Calculated properties

We ran r²SCAN on CuAlHfS₄ (space group Imma) and found that its principal component of the electric field gradient at the copper site is -2.10 ×10²¹ V/m², its Cu quadrupolar asymmetry parameter ηQ is 0.80, its magnitude of the Cu quadrupole coupling constant is 11.1 MHz, its frequency of the uppermost Cu NQR line is 6.14 MHz, its principal component of the electric field gradient at the aluminum site is 1.32 ×10²¹ V/m² and its Al quadrupolar asymmetry parameter ηQ is 0.30.
When Tl₄SiS₄ (space group Cc) is calculated with HSE, the calculated direct gap Eg^dir is 2.98 eV, the ρ is 5.98 g/cm3 and the formation energy ΔEcp relative to the most competing phases is -25 meV/atom. Measurements on Tl4SiS4 (monoclinic) find a density of 6.59 g/cm³ (calculated from lattice parameters, X-ray).
We ran r2SCAN+rVV10 on hexagonal WS₂(0001) grown on orthorhombic V₂MoO₈(010) and found that its W_sep is 0.32 J m-2 and its shortest nearest-neighbour distance across the interface is 2.86 Å.
We ran r2SCAN with HSE06 band edges on the point defect Sn(Bi) in Bi₂In₄S₉ (space group P3̄c1) (defect formation energy minimized over growth conditions) and found that its formation energy at the VBM for charge state +1 is -0.80 eV and its formation energy at the VBM for charge state -1 is 1.66 eV.
When YIrBN (space group P4/nmm) is calculated with r²SCAN, the G is 109 GPa, the Young's modulus E is 281 GPa, the Poisson ratio is 0.29, the ρ is 9.82 g/cm3, the bulk modulus (K) is 219 GPa and the universal anisotropy index A^U is 0.19.
When ScPtCo₄ (space group F4̄3m) is calculated with SevenNet-l3i5 (machine-learned potential), the polycrystalline longitudinal sound velocity is 5.037 km/s, the shear sound speed (polycrystalline) is 2.490 km/s and the elastic-constant Debye temperature TD is 351.0 K.
We ran r2SCAN+rVV10 on K2TlCuCl4 (space group Cmcm) and found that its volume is 27.7 Å³/atom.
We ran HSE on Fr2NiH4 (space group I4/mmm) and found that its volume is 24.6 Å³/atom.
We ran r2SCANh on CdGaPS (space group R3m) and found that its calculated electronic band gap is 2.24 eV.
We ran r²SCAN on MgGa₂Bi (space group P4/mmm) and found that its imaginary part of the dielectric constant due to interband transitions at 3 eV is 13 and its imaginary part of the dielectric constant due to interband transitions at 5 eV is 3.2.
We ran r2SCAN + SOC on Na3PaSn2Se6 (space group C2/m) and found that its VB spin splitting is 0.00 meV, its VB spin-splitting coefficient α is 0.00 eV Å, its magnitude of the conduction-band spin splitting is 0.00 meV and its spin-splitting parameter α of the conduction band is 0.00 eV Å.
We ran GGA-PBEsol on the aluminum monophosphide (001) surface (space group P4₂/mnm) (film 3.9 angstroms in thickness) and found that its surface electron affinity is 3.67 eV.
When CsH₂F₃ (space group P2₁2₁2₁) is calculated with r²SCAN, the average net Bader charge per Cs atom is 0.95 e, the average net Bader charge per H atom is 0.74 e and the average net Bader charge per F atom is -0.81 e.
We ran r2SCAN+rVV10 on dicesium tetrabromocuprate (space group Pnma) and found that its average electron effective mass is 25.00 m_e.
When Ag₃TiTe₄ (space group P4̄3m) is calculated with r2SCAN+rVV10, the 4d-projected local density of states at the Fermi level per eV per silver atom is 0.43, the 3d-projected local density of states at the Fermi level per eV per titanium atom is 1.20, the 5s-projected local density of states at the Fermi level per eV per tellurium atom is 0.003 and the 5p-projected local density of states at the Fermi level per eV per tellurium atom is 1.34.
When MgZrAu₂Zn₂ (space group P3̄m1) is calculated with r²SCAN, the incompressibility is 101 GPa.
When the C₁₈H₃₂MnN₂O₈P₂ (010) surface (space group P1̄) (H termination above H, CH (out of CH₂O), 2 H (out of C₂H₃), H, C₂H (out of C₂H₃), CO, HO (out of CH₂O), H, P and 2 H, from the bulk band edges) is calculated with HSE, the valence band maximum below the vacuum level is 5.16 eV.
When DyCu₄Au (space group F4̄3m) is calculated with r²SCAN, the DOS(EF) (with SOC) is 0.53 per eV per atom.
We ran r2SCAN+rVV10 on Pa₃TeI₇ (space group P3m1) and found that its net spin moment is 0.55 μ_B/atom.
When conduction electrons in potassium cyanide (space group Pmmn) is calculated with HSE06 + SOC, the highest power factor normalised by the relaxation time at 300 K with a Seebeck coefficient of magnitude no less than 100 microvolts per K is 6.9 ×10¹⁰ W/(m K² s).
When conduction electrons in Zn₂VN₃ (space group Cmc2₁) is calculated with r2SCAN + SOC, the maximum S²σ/τ at 300 K is 3.7 ×10¹⁰ W/(m K² s), the maximum S²σ/τ at 600 K is 9.5 ×10¹⁰ W/(m K² s) and the maximum S²σ/τ at 900 K is 16 ×10¹⁰ W/(m K² s).
When ScMn₂Sn₂ (space group I4/mmm) is calculated with r²SCAN, the ρλ along the worst axis is 26.0 ×10⁻¹⁶ Ω m² and the current spin polarisation P is 27 %.
When VMnCo₄Si₂ (space group R3̄m) is calculated with r²SCAN, the calculated insulating-spin bandgap is 1.13 eV.
We ran r²SCAN on CsVIO₆ (space group P312) and found that its electron effective mass in the ab plane is 4.3 m_e.